Task: estimate the r2SCAN result for tetragonal Ti3Au5 in P4/mmm.
Answer: net moment 0.3 μB/atom

Task: estimate the r2SCAN result for orthorhombic BaLa2O4 in Cmcm.
Answer: volume 18 Å³/atom

Task: estimate the r2SCAN result for tetragonal HfPd6Ga in P4/mmm.
Answer: electrons per atom (filled shells, Hf 5d) 2.7, band centre from the Fermi level (filled shells, Hf 5d) -3.20 eV, electrons per atom (filled shells, Pd 4d) 9.3, band centre from the Fermi level (filled shells, Pd 4d) -2.90 eV, electrons per atom (filled shells, Ga 4s) 1.3 and band centre from the Fermi level (filled shells, Ga 4s) -6.35 eV

Q: What does r2SCAN give for tetragonal Sr2PtGa3Al4 in P-4m2?
A: The unscreened plasma energy of free electrons is 4.47 eV, the least unscreened plasma energy over polarisations is 2.64 eV, the lowest plasmon is 13.30 eV, the sunlight absorbed by an opaque piece is 41 %, the daylight through a 10 nm film is 18 % and the width of hyperbolic range is 0.00 eV.

Task: estimate the r²SCAN+rVV10 result for rhombohedral As4Te3 in R-3m.
Answer: interband ε2 (3 eV) 11 and interband ε2 (5 eV) 3.4

Task: estimate the r²SCAN+rVV10 with HSE06 band edges result for the IrO2(110)–h-BN monolayer interface.
Answer: electron barrier 4.186 eV and hole barrier 1.435 eV

Task: estimate the r²SCAN+U result for SrNpO2(SeO3)2 in P-1.
Answer: energy above hull 16 meV/atom and density 5.14 g/cm³

Q: What does r²SCAN+rVV10 give for Fm-3m Ag(110) on C2/c NdNbO4(010) (remark: this method failed a lab check: work of separation)?
A: The work of separation is 0.640 J/m².

Q: What does r2SCAN give for tetragonal Li2ScSbO in P4/mmm?
A: The field gradient Vzz (O) is -0.82 ×10²¹ V/m², the field gradient's asymmetry (O) is 0.00, the quadrupole coupling size (O) is 0.508 MHz and the highest NQR line (O) is 0.152 MHz.

Q: What does r2SCAN give for orthorhombic CaAlSiO4(OH) in P212121 (temperature: 300 K)?
A: The lattice thermal conductivity is 8.1 W/(m K), the isotopically pure lattice thermal conductivity is 8.2 W/(m K), the lattice thermal conductivity in 100 nm grains is 5.5 W/(m K), the lattice thermal diffusivity is 3.1 mm²/s, the isochoric heat capacity is 2.63 MJ/(m³ K) and the heat capacity weighted anharmonic linewidth percent of frequency is 1.2.

Task: estimate the HSE06 result for tetragonal MgRh4In3 in I4/mmm.
Answer: density of states within about 0.4 eV of the Fermi level 0.157 states/eV per atom, shear modulus (Hill average) 85.87 GPa, Young's modulus (Hill average) 219.2 GPa, elastic constant C11 284.2 GPa, elastic constant C12 91.32 GPa and elastic constant C13 114.5 GPa

Q: What does optPBE-vdW give for rhombohedral Rb3LaCl6 in R-3?
A: The lowest optical phonon at the zone centre (negative if imaginary) is 41.13 cm⁻¹.

Q: What does r2SCAN give for orthorhombic RhPd6Zn5 in Cmmm?
A: The nearest neighbours (Pd–Zn) is 2.57 Å and the nearest neighbours (Rh–Pd) is 2.70 Å.

Q: What does r²SCAN+rVV10 give for monoclinic PaTeI2 in Cm?
A: The energy above hull is 100 meV/atom, the cohesive energy is 4.06 eV/atom, the density is 6.50 g/cm³ and the formation energy with spin-orbit coupling is -0.992 eV/atom.

Task: estimate the r2SCAN result for V2Pd2Pt in Cmmm (remark: The state that began with all its spins parallel has lost its moments, and lies 65 meV per spin above this order in r2SCAN, which is far less than parallel spins do in the model. So its spins don't follow the model, and none of these values can be relied on).
Answer: mean field temperature 456 K and Curie Weiss temperature -1080 K

Task: estimate the r2SCAN result for Cs2LiAl3F12 in R-3m.
Answer: mean Bader charge (Cs) 0.94 e, mean Bader charge (Li) 0.93 e, mean Bader charge (Al) 2.64 e and mean Bader charge (F) -0.90 e

Task: estimate the r2SCAN result for TiV2Ga3 in Cmmm.
Answer: resistivity times mean free path along worst axis 29.6 ×10⁻¹⁶ Ω m²

Q: What does r2SCAN give for Ba4LaBi3O12 in Im-3m?
A: The electrons per atom (filled shells, Bi 6s) is 1.3, the band centre from the Fermi level (filled shells, Bi 6s) is -9.29 eV, the electrons per atom (filled shells, Bi 6p) is 1.2, the band centre from the Fermi level (filled shells, Bi 6p) is -5.12 eV, the electrons per atom (filled shells, O 2p) is 5.0 and the band centre from the Fermi level (filled shells, O 2p) is -3.21 eV.

Q: What does HSE12 give for monoclinic ZnPt2Si2 in C2/m?
A: The lowest optical phonon at the zone centre (negative if imaginary) is 63.91 cm⁻¹.

Q: What does r²SCAN with HSE06 band edges give for a germanium-on-antimony substitution in half-Heusler YPdSb (at the chemical potential limit most favorable to the defect)?
A: The formation energy with Fermi level at valence band top (charge 0) is 0.41 eV and the formation energy with Fermi level at valence band top (charge -1) is 0.42 eV.

Q: What does r²SCAN+U give for monoclinic Na3Cr3MoO8 in C2/m?
A: The electron mass (along b) is 0.88 m_e and the electron mass (along c) is 7.2 m_e.

Q: What does r²SCAN + spin-orbit coupling give for electrons in Zn2SeS in R3m?
A: The highest power factor over relaxation time (300 K) is 1.6 ×10¹⁰ W/(m K² s), the highest power factor over relaxation time (600 K) is 4.5 ×10¹⁰ W/(m K² s) and the highest power factor over relaxation time (900 K) is 8.0 ×10¹⁰ W/(m K² s).

Task: estimate the r2SCAN result for cubic ZrNiCu4 in F-43m.
Answer: density 8.628 g/cm³, mean distance to the nearest neighbour 2.521 Å, lattice constant a 6.776 Å and mean distance from the Ni site to its 16 nearest neighbours 2.839 Å

Task: estimate the r²SCAN+U result for mullite-type YMn2O5 (remark: without LO-TO splitting).
Answer: top optical phonon 716 cm-1

Q: What does r2SCAN give for monoclinic copper silver selenide in C2/m?
A: The absorption of a small sphere in water (400 to 700 nm) is 9.3 μm²/μm³ and the absorption of a small sphere in water (700 to 1350 nm) is 2.7 μm²/μm³.

Q: What does r²SCAN + spin-orbit coupling give for wurtz-stannite AgCd2GaS4?
A: The undoped conductivity over relaxation time (900 K) is 0.00039 ×10¹⁸ per Ω m s.

Q: What does r2SCAN give for tetragonal La5Pt2As in I4/mcm?
A: The field gradient Vzz (As) is -3.21 ×10²¹ V/m², the field gradient's asymmetry (As) is 0.00, the quadrupole coupling size (As) is 24.1 MHz and the highest NQR line (As) is 12.1 MHz.

Task: estimate the r2SCAN result for monoclinic BaGe2F6 in C2/c.
Answer: energy above hull 60 meV/atom, cohesive energy 4.61 eV/atom and density 4.12 g/cm³

Task: estimate the r²SCAN+rVV10 result for C5H8O3S2 in P21/c.
Answer: hole mass (at 25° from [101]) 1.4 m_e and hole mass (at 22° from [10−1]) 21 m_e

Q: What does rVV10 give for trigonal Pt3ZrS5Te3 in P3m1?
A: The volume is 23 Å³/atom.

Q: What does r²SCAN+U+rVV10 give for monoclinic RbTl2WCl8 in P2/m?
A: The energy above hull is 103 meV/atom and the density is 4.42 g/cm³.

Q: What does r2SCAN give for orthorhombic Ba3Ga4 in Immm?
A: The mean Bader charge (Ba) is 1.14 e and the mean Bader charge (Ga) is -0.86 e.